compound, method, remark, refractive index at 633 nm
a-Sn₀.₇₃Ga₀.₁₈Ge₀.₀₉O₁.₉₁, r²SCAN with HSE06's shift, a learned potential made the glass, 2.046
amorphous In47Sn28Al18Zn7 oxide, r²SCAN with HSE06's shift, a learned potential made the glass, 2.028
a-Sn₀.₇₇In₀.₁₇Al₀.₀₆O₁.₈₈₅, r²SCAN with HSE06's shift, a learned potential made the glass, 2.067
amorphous Sn51Al31In18 oxide, r²SCAN with HSE06's shift, a learned potential made the glass, 1.977
glassy In₀.₈₁Ge₀.₁₉O₁.₅₉, r²SCAN with HSE06's shift, a learned potential made the glass, 2.074
amorphous Ga45Sn28In27 oxide, r²SCAN with HSE06's shift, a learned potential made the glass, 2.011
a-Zn₀.₅₆Ga₀.₂₆Al₀.₁In₀.₀₈O₁.₂₂, r²SCAN with HSE06's shift, a learned potential made the glass, 1.954
a-Zn₀.₄₆Al₀.₂₇Hf₀.₁₅In₀.₁₂O₁.₃₄₅, r²SCAN with HSE06's shift, a learned potential made the glass, 1.911